PBE+D3(BJ) predicts that ordered InSe₀.₅S₀.₅ (R3m) has a unit cell volume (hexagonal axes, 12 atoms) of 329.2 Å³ and a volume per atom of 27.44 Å³.
PET-OMat (a learned potential that was trained on PBE), at its own relaxed structure and not DFT's predicts that rock-salt CsH has a unit cell volume of 267.4 Å³ and a number of formula units Z of 4.
MACE-MPA-0+D3(BJ) (machine-learned potential) predicts that half-Heusler TiNiGe has a unit cell volume of 175.2 Å³, a number of formula units Z of 4 and a volume per atom of 14.60 Å³.
r2SCAN gives RbBe₂BO₃F₂ (R32) a unit cell volume (hexagonal axes) of 337.4 Å³ and a number of formula units Z of 3.
PET-OMat-S (machine-learned potential) gives Ta₄MoWC₂N₄ (Cm) a unit cell volume (24 atoms) of 259.7 Å³.
r2SCAN gives rock-salt BaO (Fm3̄m) a unit cell volume of 170.4 Å³ and a number of atoms in the cell of 8.
PBEsol gives Ti4Ni5Ag3Al4 (P-43m) a unit cell volume (16 atoms) of 220.8 Å³.
r2SCAN predicts that Cr₄SnS₈ (F4̄3m) has a unit cell volume (52 atoms) of 1022 Å³.
MACE-MPA-0 (machine-learned potential) gives TiVC₂ (P4/mmm) a unit cell volume of 37.94 Å³ and a number of atoms in the cell of 4.
optPBE-vdW gives PbZnS₂ (Pmn2₁) a unit cell volume (Z = 2) of 205.9 Å³ and a volume per atom of 25.73 Å³.
PBEsol gives MgYRh₄ (F4̄3m) a unit cell volume of 394.9 Å³ and a number of atoms in the cell of 24.
r2SCAN predicts that Li7NbO6 (R3) has a unit cell volume (hexagonal axes) of 384.3 Å³ and a number of atoms in the cell of 42.
AM05 gives Cu₃AuSn₂ (P3̄m1) a unit cell volume of 96.88 Å³ and a number of formula units Z of 1.
HISS gives NbSn (P2₁3) a unit cell volume of 157.7 Å³ and a number of formula units Z of 4.
AM05 predicts that LiAgS (F4̄3m) has a unit cell volume (12 atoms) of 207.4 Å³ and a volume per atom of 17.28 Å³.
r2SCAN predicts that Mg₅Ni₂Ga₁₂ (Cmmm) has a unit cell volume (Z = 2) of 636.5 Å³.
r2SCAN+rVV10 predicts that BaCdIn2Cl6 (R-3) has a unit cell volume (hexagonal axes, 30 atoms) of 930.3 Å³.
r2SCAN predicts that La(AsF₆)F₂ (C2/c) has a unit cell volume of 734.0 Å³ and a number of formula units Z of 4.
revTPSS gives CsVO₃ (Pbcm) a unit cell volume of 404.4 Å³ and a number of atoms in the cell of 20.
Stillinger-Weber (force field) gives ZnS (P3m1) a unit cell volume (16 atoms) of 316.0 Å³.
r2SCAN gives BaSrNi₂O₆ (Fm3̄m) a unit cell volume (40 atoms) of 459.4 Å³ and a volume per atom of 11.49 Å³.
PBEsol predicts that Pb₂SnGeP₄ (I4̄) has a unit cell volume of 391.4 Å³ and a number of formula units Z of 2.
r2SCAN+rVV10 predicts that PbAcN (C2/m) has a unit cell volume of 301.2 Å³, a number of formula units Z of 4 and a volume per atom of 25.10 Å³.
r2SCAN predicts that K₄(O₂)₃ (Cc) has a unit cell volume of 671.2 Å³ and a number of atoms in the cell of 40.
rSCAN gives LiNbPtZn (F4̄3m) a unit cell volume (Z = 4) of 232.5 Å³.
r2SCAN predicts that Ba2PdAl7 (P-4m2) has a unit cell volume of 230.6 Å³ and a number of formula units Z of 1.
r2SCAN+D4 predicts that Rh2S3 (Pbcn) has a unit cell volume of 311.6 Å³ and a number of formula units Z of 4.
PBEsol predicts that BaIn₅ (P6/mmm) has a unit cell volume (Z = 1) of 169.1 Å³.
optB88-vdW gives InScAsCl (R3m) a unit cell volume (hexagonal axes, 12 atoms) of 360.8 Å³.
r2SCAN gives HfPd4PtPb2 (I4/mmm) a unit cell volume (16 atoms) of 324.2 Å³.
SevenNet-0 (machine-learned potential) gives In₃BN₄ (P3m1) a unit cell volume of 109.7 Å³, a number of atoms in the cell of 8 and a volume per atom of 13.71 Å³.
LDA predicts that Y₆GaBCPb (P4mm) has a unit cell volume (10 atoms) of 227.0 Å³ and a volume per atom of 22.70 Å³.